{"compound": "Be2CdZn3Te6", "space_group": "P3m1, No. 156", "method": "r2SCAN+D4", "harmonic average of the effective mass of holes over crystal directions [mₑ]": 0.382}
{"compound": "NbV2W3Mo6", "space_group": "Cmmm", "method": "r²SCAN", "DOS at E_F [per eV per atom]": 0.42}
{"compound": "Ti2CoPdCu2Al2", "space_group": "P-4m2, No. 115", "method": "r²SCAN", "bulk elastic modulus [GPa]": 158}
{"compound": "Cr3MnAs4", "space_group": "P2/m", "method": "r²SCAN", "DOS at E_F [per eV per atom]": 0.25}
{"compound": "h-boron nitride", "space_group": "P6_3/mmc, No. 194", "system": "C_N", "method": "the study of a defect (r2SCAN+rVV10, against HSE06's band edges)", "formation energy of the defect with the Fermi level at mid-gap, under growth conditions that favour it [eV]": 1.56}
{"compound": "alluaudite-type NaCdIn2(PO4)3", "method": "r²SCAN", "V_zz(Na) [×10²¹ V/m²]": 1.71, "EFG asymmetry parameter η at the Na site": 0.31, "Na quadrupolar coupling constant C_Q (absolute value) [MHz]": 4.30, "highest NQR transition frequency for Na [MHz]": 2.18, "V_zz(Cd) [×10²¹ V/m²]": -5.68, "EFG asymmetry parameter η at the Cd site": 0.75}
{"compound": "CuZn3Se4", "space_group": "P-43m, No. 215", "method": "r²SCAN", "bulk modulus −V(∂P/∂V) [GPa]": 65.7}
{"compound": "Ca2MnSbO6", "space_group": "P2_1/m, No. 11", "method": "Boltzmann equation in r2SCAN+U", "coherence fraction κ_C/κ_L at 300 K (r2SCAN+U, BTE) [%]": 12.20, "mean relative phonon linewidth at 300 K (BTE, r2SCAN+U) [%]": 2.18}
{"compound": "C32H30Cu2N6O6", "space_group": "P-1, No. 2", "method": "r2SCAN+rVV10", "density of states effective mass for electrons [mₑ]": 19, "effective conduction band density of states (300 K) [cm^-3]": 2.1e+21, "CB1–CB2 separation within the CBM spin channel [eV]": 0.43, "hole DOS effective mass [mₑ]": 16, "effective valence band density of states (300 K) [cm^-3]": 1.6e+21, "ΔE to next VB (same spin) [eV]": 0.40}
{"compound": "NaLaRe2O6", "space_group": "Pmc2_1, No. 26", "method": "HSE06", "cell volume per atom [Å^3/atom]": 12.1}
{"compound": "AgHg3F7", "space_group": "C2/m", "method": "r²SCAN", "r2SCAN E_g w/o SOC [eV]": 0.25}
{"compound": "BaAgAuGeS4", "space_group": "C2, No. 5", "system": "for T = 300 K", "method": "r2SCAN+rVV10", "median mean free path Λ of thermal energy carriers [nm]": 21, "median group velocity of heat-carrying phonons [km s⁻¹]": 1.5, "median τ_ph (heat carriers) [ps]": 13}
{"compound": "BeB2C2", "space_group": "Pmmn, No. 59", "method": "r²SCAN", "density ρ [g/cc]": 2.33, "signed distance to the hull of all other phases (positive above) [meV atom⁻¹]": 12, "cohesive energy per atom [eV/atom]": 6.43}
{"compound": "amorphous Pb50Te50 oxide", "method": "r2SCAN+rVV10", "remark": "a learned potential made the glass; this method failed its lab check; its conductivities tend to be low", "κ_AF at 100 K [W m⁻¹ K⁻¹]": 0.234, "κ_AF at 150 K [W m⁻¹ K⁻¹]": 0.286, "κ_AF at 200 K [W m⁻¹ K⁻¹]": 0.321, "κ_AF at 250 K [W m⁻¹ K⁻¹]": 0.346, "κ_AF at 400 K [W m⁻¹ K⁻¹]": 0.386, "κ_AF at 500 K [W m⁻¹ K⁻¹]": 0.398}
{"compound": "Nb3Au2 on a GaN(10-10) substrate", "method": "r²SCAN", "specific interfacial energy [J/m2]": 1.26}
{"compound": "MoPt9Al2", "space_group": "P4/mmm, No. 123", "method": "r²SCAN", "shear modulus G [GPa]": 97.4, "Young's modulus (Y) [GPa]": 259, "Poisson's ratio ν": 0.33, "density ρ [g/cc]": 17.7, "bulk modulus −V(∂P/∂V) [GPa]": 254, "universal elastic anisotropy index": 0.24}